Compound & Space group & Theory & Result & measured \\
\hline
Cs$_{3}$ZnICl$_{4}$ & I4/mcm & r2SCAN+rVV10 & density 3.69 g/cm³; energy above competing phases 30 meV/atom; cohesive energy 3.15 eV/atom & - \\
K$_{2}$SO$_{4}$ (sulfate of potash) & P6$_{3}$mc & DFT-r2SCAN & density 2.46 g/cm³; energy above competing phases 42 meV/atom; cohesive energy 4.27 eV/atom & K2SO4 (arcanite, Pnma): density 2.7 g/cm³ \\
LiBe$_{2}$F$_{5}$ & C2 & DFT-r2SCAN & density 2.31 g/cm³; energy above competing phases 63 meV/atom; cohesive energy 5.06 eV/atom & - \\
body-centered cubic elemental barium & - & DFT-r2SCAN & density 3.51 g/cm³; energy above competing phases 0 meV/atom & density 3.62 g/cm³ (bcc, 293 K) \\
Ta$_{2}$AlC & P$\bar{3}$m1 & DFT-r2SCAN & density 11.46 g/cm³; energy above competing phases 171 meV/atom; cohesive energy 7.21 eV/atom; states at Fermi level 0.55 per eV per atom & Ta2AlC (P63/mmc): density 11.82 g/cm³ (theoretical density from lattice parameters) \\
TiMoN & P3m1 & DFT-PBEsol & density 7.312 g/cm³; mean distance to the nearest neighbour 2.065 Å; lattice constant a 2.992 Å; lattice constant c 4.622 Å; mean distance from the Ti site to its 3 nearest neighbours 2.049 Å & - \\
LuTaC & P3m1 & r2SCAN+rVV10 & density 12.64 g/cm³; cohesive energy 7.33 eV/atom; states at Fermi level 0.542 per eV per atom & - \\
quadruple perovskite LaMn$_{3}$Cr$_{4}$O$_{12}$ & - & r2SCAN+U & density 5.75 g/cm³; energy above competing phases -29 meV/atom & - \\